| Formula | Symmetry | Theory | Energy above the ground-state hull [meV atom⁻¹] | Cohesive energy per atom [eV/atom] | Fermi-level density of states [per eV per atom] | Bare Sommerfeld coefficient [mJ/(mol K²)] | D_calc [g cm⁻³] |
|---|---|---|---|---|---|---|---|
| Sc2ZnGa8 | P4/mmm | DFT-r2SCAN | 65 | 3.24 | 0.36 | 9.2 | 6.21 |